Computed values

We ran DFT (r2SCAN) on InCr$_3$Se$_3$ (P6$_3$/m) and found that its VB1–VB2 splitting in the spin channel of the VBM is 0.00 eV.
When HgCdCl2 (R-3m) is calculated with r²SCAN+rVV10, the E_above_hull is 108 meV atom⁻¹, the E$_{coh}$ per atom is 2.14 eV atom⁻¹, the volumetric mass density is 5.16 g/cc and the E$_{form}$ (SOC) is -0.940 eV atom⁻¹.
When interstitial Ti in Ga4TiO8 (C2/m) (in the growth that favours it most) is calculated with r²SCAN with HSE06 band edges (remark: further charges may be stable), the formation energy in the +3 charge state with the Fermi level at the valence band maximum is -7.66 eV.
When Mn on Li's site in ilmenite-type LiNbO3 (R-3) is calculated with r²SCAN with HSE06 band edges (remark: further charges may be stable), the photoluminescence linewidth at 300 K for recombination of a conduction-band electron with the defect in charge state +2 is 0.66 eV.
When La$_3$Ni$_2$S$_6$ (I4/mmm) (under biaxial strain of -2.4% in the (001) plane) is calculated with r²SCAN+rVV10+SOC, the average DOS within approximately ±0.4 eV of the Fermi level is 0.436 states/eV per atom, the E$_{strained}$ − E$_{unstrained}$ is 15.18 meV atom⁻¹ and the direction-averaged in-plane stress σ$_{ip}$ (positive for tension) is -4.822 GPa.
We ran r²SCAN with HSE06 band edges on a vacancy on the O sublattice in rock salt cadmium(II) oxide (growth conditions most conducive to defect formation) (remark: further charges may be stable; Its formation energy is below zero at every Fermi level, so either the crystal takes up this defect in bulk, or a competing phase that would limit it isn't listed) and found that its defect formation energy E^f for a mid-gap Fermi level is -1.54 eV.
We ran DFT (r2SCAN) on Y4GaAlO (Cmcm) and found that its interband ε$_2$ at 3 eV is 7.3 and its interband ε$_2$ at 5 eV is 6.2.
In the lab, In2O3 (Ia-3) shows an electronic permittivity of 4.08 (single crystal). When indium(III) oxide (In$_2$O$_3$) (Pnma) is calculated with r²SCAN+rVV10 with independent particles and HSE06's gap, the polarization-dependent absorption edge shift is 0.17 eV, the high-frequency dielectric constant ε$_∞$ in the independent-particle approximation is 4.87, the maximum theoretical power conversion efficiency (PCE) of a solar absorber layer 500 nm thick is 18.3 % and the optical absorption coefficient α at 589 nm is 1.77 per μm.
When Co on Sb's site in CoSbS3 (Pnma) is calculated with r²SCAN with HSE06 band edges, the (0/-1) defect level above the top of the valence band is 0.50 eV, the (0/-1) defect level below the bottom of the conduction band is 0.55 eV, the (-1/-2) defect level above the top of the valence band is 0.72 eV and the (-1/-2) defect level below the bottom of the conduction band is 0.33 eV.
We ran DFT (r2SCAN) on Sr2Cu2O5 (Pbam) and found that its ρλ along the worst axis is 125 ×10⁻¹⁶ Ω m².
When Ag$_2$CdSiTe$_3$Se (Cm) (evaluated at temperature T = 300 K) is calculated with r²SCAN+rVV10, the median MFP of heat-carrying phonons is 14 nm, the median v$_g$ of heat-carrying phonons is 1.4 km s⁻¹ and the median heat-carrier lifetime is 10 ps.
When CdGeAs2 (I-42d) is measured, the density is 5.6 g/cm³ (chalcopyrite, 298 K, crystalline). We ran r²SCAN+rVV10 on chalcopyrite cadmium germanium arsenide and found that its volumetric mass density is 5.58 g/cc, its energy relative to the most stable decomposition products is -15 meV atom⁻¹ and its E$_{coh}$ per atom is 3.01 eV atom⁻¹.